Compound & Space group & Functional & Unit-cell volume [Å³] & Number of atoms in the cell \\
\hline
HgZn3TeSe3 & Cm & PET-MAD-S 1.6 (machine-learned potential) & 412.9 & 16 \\